Calculated properties

formula; symmetry; method; remark; total spin moment [μB per formula unit]
ThNTe₃; P4/nmm, tetragonal; r2SCAN+rVV10; -; 0.00
In₂AlN₃; Imm2, orthorhombic; DFT (r2SCAN); -; 0.00
BaGeN₂; Pbca, orthorhombic; DFT (r2SCAN); -; 0.00
BaMnO₄; I4₁/a, tetragonal; r2SCAN+U; -; 1.00
Li₂Sn₂S₃; C2/m, monoclinic; r2SCAN+rVV10; -; 0.00
TmPS; Pnma, orthorhombic; r2SCAN+rVV10; 4f moments left out; 0.00
Sr₂CuSeO₆; I4/m, tetragonal; DFT (r2SCAN); another spin order may be lower; 1.0
NaGd4S5; I4/m; DFT (r2SCAN); -; 0.00
LaPaO₄; I4₁/amd, tetragonal; DFT (r2SCAN); -; 0.00
Li6ZnGe3Te2S8; C2; r2SCAN+rVV10; -; 0.00
MgHgTe2; I-42d; r2SCANh; -; 0.00
TiW; Cmmm, orthorhombic; DFT (r2SCAN); the magnetic order is undecided; 0.1
KTaS5; C2221; r2SCAN+rVV10; -; 0.00
Ti3Os; Fm-3m; DFT (r2SCAN); -; 2.77
OsGa₂; Fddd, orthorhombic; DFT (r2SCAN); -; 0.00
Ca6VO8; Fm-3m; r2SCAN+U; the magnetic order is undecided; 1.00
Pb2FeVO6; Pm; r2SCAN+U; -; 0.00
ZrRuO₄; I4₁/amd, tetragonal; DFT (r2SCAN); -; 0.00
K₂WMoO₆; C2/m, monoclinic; r2SCAN+U; -; 1.0
MnNi4; I4/m; DFT-PBEsol; -; 5.57
NpCoGe₂; Cmcm, orthorhombic; DFT (r2SCAN); -; 0.00
RhNiCu2; R-3m; DFT-PBEsol; -; 0.47
Ti3Co4Ag; P3m1; rMS-RPBEl; another spin order may be lower; 5.76
ZrCoNiSi2; I-4m2; DFT-PBE; other calculations of this phase find no net moment; 0.58
CdHgMn₂S₄; P3m1, trigonal; DFT-PBEsol; not the ground state; 9.99
Ta₅Se₂; I4/mmm, tetragonal; vdW-DF3-opt2; -; 0.00
TiTaN₃; C2/m, monoclinic; r2SCAN+rVV10; -; 0.00
MnIr₂Co; I4̄m2, tetragonal; DFT-PBEsol; other calculations of this phase find no net moment; 2.32
Sc₆CrIr₅; Immm, orthorhombic; DFT-PBEsol; another spin order may be lower; 2.98
CoPdCuIn; F4̄3m, cubic; DFT (r2SCAN); another spin order may be lower; 1.82
CsHgGaF₆; Pmmm, orthorhombic; r2SCAN+rVV10; -; 0.00
V₃BN; Pnma, orthorhombic; DFT (r2SCAN); -; 0.00